Simulation summary

Crystal & Space group & Theory & Result \\
\hline
tetragonal SrNi2Sb2 & I4/mmm, No. 139 & r2SCAN meta-GGA & Δa/a (%) per 1% ΔV/V 0.28; percent expansion of the c axis for 1% volume expansion 0.44 \\
stibioclaudetite (SbAsO3) & P21/c, No. 14 & r2SCAN+rVV10 & Δa/a (%) per 1% ΔV/V 0.28; percent change in lattice parameter b per 1% change in volume 0.38; percent expansion of the c axis for 1% volume expansion 0.31 \\
tetragonal CaLa2Cu2O6 & I4/mmm, No. 139 & r2SCAN meta-GGA & Δa/a (%) per 1% ΔV/V 0.29; percent expansion of the c axis for 1% volume expansion 0.42 \\
β-V2N & - & r2SCAN meta-GGA & Δa/a (%) per 1% ΔV/V 0.34; percent expansion of the c axis for 1% volume expansion 0.32 \\
hexagonal ScRuP & P-62m, No. 189 & r2SCAN meta-GGA & Δa/a (%) per 1% ΔV/V 0.32; percent expansion of the c axis for 1% volume expansion 0.35 \\
MgFe(CO3)2 & P-1 & r2SCAN+U & Δa/a (%) per 1% ΔV/V 0.21; percent change in lattice parameter b per 1% change in volume 0.25; percent expansion of the c axis for 1% volume expansion 0.46 \\
triclinic Y5V2O12 & P-1, No. 2 & r2SCAN+U & Δa/a (%) per 1% ΔV/V 0.40; percent change in lattice parameter b per 1% change in volume 0.26; percent expansion of the c axis for 1% volume expansion 0.38 \\
monoclinic Cs2NiP2S6 & P21/c, No. 14 & r2SCAN+rVV10 & Δa/a (%) per 1% ΔV/V 0.16; percent change in lattice parameter b per 1% change in volume 0.37; percent expansion of the c axis for 1% volume expansion 0.33 \\
tetragonal K2HgO2 & I4/mmm, No. 139 & r2SCAN meta-GGA & Δa/a (%) per 1% ΔV/V 0.45; percent expansion of the c axis for 1% volume expansion 0.11 \\
BaGe & Cmcm & r2SCAN meta-GGA & Δa/a (%) per 1% ΔV/V 0.20; percent change in lattice parameter b per 1% change in volume 0.40; percent expansion of the c axis for 1% volume expansion 0.39 \\
6R-CaSi2 & - & r2SCAN meta-GGA & Δa/a (%) per 1% ΔV/V 0.26; percent expansion of the c axis for 1% volume expansion 0.48 \\
CdTe & P6422 & r2SCAN+rVV10 & Δa/a (%) per 1% ΔV/V 0.39; percent expansion of the c axis for 1% volume expansion 0.21 \\